Calculations on NiCoSe4 (space group C2/m) with r2SCAN+rVV10 yield a shear modulus of 26.6 GPa, a Young's modulus of 70.1 GPa, a Poisson ratio of 0.32, a density of 6.71 g/cm³, a hydrostatic bulk modulus of 53.9 GPa and a universal anisotropy index of 1.9. Calculations on FeB-type YbAg with r²SCAN yield a plasma frequency of 3.56 eV, a rms Fermi velocity of 4.01 ×10⁵ m/s, a resistivity times mean free path of 16.4 ×10⁻¹⁶ Ω m², a lowest plasma frequency of 3.11 eV, a highest plasma frequency of 4.03 eV and a resistivity times mean free path along best axis of 12.6 ×10⁻¹⁶ Ω m². Calculations on the (010) surface of NbRu3Ni2Al4 (space group Amm2) (4.2 Å film) with r²SCAN yield a mean distance to the nearest neighbour of 2.519 Å, a distance between the film's outermost nuclei of 2.254 Å and a shortest distance between two atoms of 2.498 Å. Calculations on HgSnI2 (space group R3m) with r2SCAN+rVV10 yield a field gradient Vzz (Sn) of 0.71 ×10²¹ V/m² and a field gradient's asymmetry (Sn) of 0.00. With r²SCAN, we obtain for orthorhombic Sc5Sn2Si2 (space group Cmce, orthorhombic) a calculated band gap of 0.00 eV. With r²SCAN, we obtain for AlNbO4 (space group F-43m) (at 8 GPa) a lowest optical phonon at the zone centre (negative if imaginary) of -155.2 cm⁻¹, a mean electronic relative permittivity of 2.227, a long-wavelength refractive index (mean over directions) of 1.492 and a birefringence (extraordinary less ordinary index) of 0.000. With r2SCAN+rVV10 shifted to the HSE06 gap, we obtain for orthorhombic RbSr2US5 (space group Immm, orthorhombic) a calculated onset above band gap of 0.17 eV, an onset of direct absorption at 10 per μm of 2.78 eV, a direct absorption at 589 nm of 0.026 per μm and an efficiency of an ideal solar cell 0.5 μm thick by direct absorption of 15.8 %. Calculations on monoclinic MnB4 (space group P2_1/c, monoclinic) with HSE06 yield a formation energy of -0.01 eV/atom.